compound & symmetry & system & functional & remark & result \\
\hline
KRb2F3 & I4/mmm & - & SevenNet-l3i5 (machine-learned potential) & - & lowest optical phonon frequency at Γ (imaginary shown as negative) -108.0 1/cm \\
Cs3Nd2BiSe6 & C2/m & - & r2SCAN+rVV10 & 4f levels left out & energy above the convex hull 2 meV atom⁻¹; ρ_calc 5.58 g/cc; ΔHf (incl. SOC) -1.636 eV atom⁻¹ \\
Ta4VGe3(211) surface & I4/mcm & - & r2SCAN & - & electron work function 4.37 eV \\
CdZn3SeS3 & R3m & - & HSEsol & - & V/N 21.3 A^3/atom \\
La6Al2O & Fm-3m & - & r2SCAN & - & Vzz(La) -4.66 ×10²¹ V/m²; EFG asymmetry (La) 0.00; magnitude of the La quadrupole coupling constant 23.2 MHz; highest NQR transition frequency for La 4.98 MHz; Vzz(Al) 0.00 ×10²¹ V/m²; Vzz(O) 0.00 ×10²¹ V/m² \\
SrCa(O2)2 & C2 & 300 K & r2SCAN & - & third-order force as a percentage of the second-order force for classical thermal displacements 24; percent 4-phonon contribution to τ⁻¹ of heat-carrying phonons 12; tunnelling contribution as a percentage of thermal conductivity 4 \\
amorphous In91Sn9 oxide & - & - & r2SCAN+rVV10 & a learned potential made the glass & harmonic specific heat at 500 K 0.414 J g⁻¹ K⁻¹; harmonic specific heat at 600 K 0.425 J g⁻¹ K⁻¹ \\
Ti2SiSb3 & P-4m2 & - & r2SCAN & - & Ti 3d projected DOS at the Fermi level (states/eV per Ti atom) 0.72; Si 3p projected DOS at the Fermi level (states/eV per Si atom) 0.095; Sb 5s projected DOS at the Fermi level (states/eV per Sb atom) 0.013; Sb 5p projected DOS at the Fermi level (states/eV per Sb atom) 0.14 \\
Hg2TeSe & R3m & - & r2SCAN+rVV10 & - & solar absorptance of an opaque sample 66 %; daylight transmittance of a 10 nm film 40 %; spectral width of the hyperbolic regime 0.00 eV; average interband ε₂ between 800 and 2500 nm 4.3 \\
MgZnS2 & Pmc21 & - & WC & doubtful: it includes the strain energy of another functional's geometry & formation enthalpy -1.13 eV atom⁻¹ \\
Rb2Tl2GeO4 & P21/m & - & r2SCAN+rVV10 shifted to the HSE06 gap & - & calculated optical absorption onset relative to Eg 0.29 eV; direct absorption edge (α = 10 μm⁻¹) 3.07 eV; optical absorption coefficient for vertical transitions at a wavelength of 589 nm 0.00 per μm; theoretical maximum power conversion efficiency of a 0.5 μm thick solar cell from direct absorption 8.1 % \\
Sr3Ca3Pd4 & Amm2 & - & r2SCAN & - & elastic stiffness C44 16.2 GPa; elastic stiffness C55 23.3 GPa; elastic stiffness C66 22.6 GPa \\
La3CrAlS7 & P63 & Se substituting for S (site 1 of 3), 1 in 14 & N12 & doubtful: it includes the strain energy of another functional's geometry & substitution energy E_sub 0.53 eV \\
Mn2SnO4 & Imma & - & HSE06 & - & magnitude of the largest Mn magnetic moment within atomic spheres 4.24 Bohr magnetons \\
TlZnP3O9 & Pbcm & - & r2SCAN shifted to the HSE06 gap & - & refractive index na at 589 nm 1.70; refractive index n along [010] at λ = 589 nm 1.69; refractive index along the c axis at 589 nm 1.69 \\
MoSeS on PtSeS & - & - & r2SCAN+rVV10 with HSE06 band edges & - & conduction-band offset (MoSeS minus PtSeS) 0.222 eV \\
Pt5GaP & P4/mmm & uniaxial [110] strain of -1.5% & SevenNet-l3i5 (machine-learned potential) & - & V/N 15.4 A^3/atom \\
Rb2Pb2O3 & I213 & - & r2SCAN & - & magnetization M 0.00 μ_B/atom \\
Zn4MnSe4S & Imm2 & - & r2SCAN & - & dNN(Zn–S) 2.35 angstrom; dNN(Mn–S) 2.41 angstrom; dNN(Zn–Se) 2.45 angstrom \\
Nb2MoO8 & P1 & Zr substituting for Nb (site 2 of 2), 1 in 6 & r2SCAN & - & calculated largest gap near EF 1.089 eV; calculated electronic gap between occupied and empty levels 0.917 eV \\
Ba2InF8 & C2/m & - & HSE06 & - & magnitude of the largest F magnetic moment within atomic spheres 0.48 Bohr magnetons \\
Pd7O8 & Pm-3 & - & r2SCAN & - & σ_abs/V for a small spherical nanoparticle in water at λ = 400–700 nm 18 μm²/μm³; σ_abs/V for a small spherical nanoparticle in water at λ = 700–1350 nm 4.6 μm²/μm³ \\
Cu2NbVO6 & R3 & - & r2SCAN & - & electron band mass 2.16 mₑ \\
NaCe5S8 & I-4 & - & r2SCAN & - & V/N 23.1 A^3/atom \\
MnPd4Ag3 & I4/mmm & - & r2SCAN & - & calculated bandgap energy 0.00 eV \\
Ag3Mg2PtO6 & C2/m & - & r2SCAN & - & root-mean-square displacement of silver atoms along a at 298 K 0.103 angstrom; rms displacement of Ag along the b axis at 298 K 0.103 angstrom; rms displacement of Ag along c at 298 K 0.070 angstrom; root-mean-square displacement of magnesium atoms along a at 298 K 0.075 angstrom; rms displacement of Mg along the b axis at 298 K 0.074 angstrom; rms displacement of Mg along c at 298 K 0.082 angstrom \\
ScCoPdSn & F-43m & - & r2SCAN + SOC & - & Co orbital moment for magnetization along the c axis 0.060 Bohr magnetons; Pd orbital moment for magnetization along the c axis 0.008 Bohr magnetons; Co orbital moment for magnetization along the a axis 0.061 Bohr magnetons; Pd orbital moment for magnetization along the a axis 0.000 Bohr magnetons \\
MgIr2O6 & Cmmm & - & r2SCAN & - & a 6.360 angstrom; unit cell dimension b 6.468 angstrom; c lattice constant 9.390 angstrom; ρ_calc 8.679 g/cc; mean nearest-neighbour distance 1.944 angstrom \\
bixbyite Y2O3 & - & (v_O + v_Y) complex & HSE06 & - & binding energy of the complex (Fermi level in the middle of the gap, positive = bound) 2.82 eV; binding energy of the complex (Fermi level at the conduction band minimum, positive = bound) 0.02 eV; binding energy of the complex (neutral defects, positive = bound) 6.01 eV \\
Fe2Ni3Ir & P21/m & - & r2SCAN & - & N(EF) 0.48 per eV per atom \\
Sr2TaN3 & C2/c & S_N defect, Wyckoff site 8f, x = 0.17, y = 0.34, z = 0.37, optimal growth conditions for forming this defect & r2SCAN with HSE06 band edges & - & formation energy with the Fermi level at midgap 1.42 eV \\
PbPtF6 & R-3m & p-type carriers & HSE06 + SOC & - & Seebeck coefficient (1e+18 cm⁻³ doping, 900 K) 797 μV/K; Seebeck coefficient (1e+19 cm⁻³ doping, 900 K) 599 μV/K; Seebeck coefficient (1e+20 cm⁻³ doping, 900 K) 400 μV/K; Seebeck coefficient (1e+21 cm⁻³ doping, 900 K) 198 μV/K \\